{"formula": "rhombohedral AlF3(01-12) on a cubic KCl(100) substrate", "xc": "r2SCAN+rVV10 with HSE06 band edges", "valence band offset ΔE_v (positive if lower in KCl) [eV]": -4.80, "conduction band offset ΔE_c (positive if lower in KCl) [eV]": -0.651}
{"formula": "tetragonal ZnSnAs2(110) on a cubic CuBr(110) substrate", "xc": "r2SCAN+rVV10 with HSE06 band edges", "remark": "not checked against measurements", "valence band offset ΔE_v (positive if lower in CuBr) [eV]": 0.67, "conduction band offset ΔE_c (positive if lower in CuBr) [eV]": -0.87}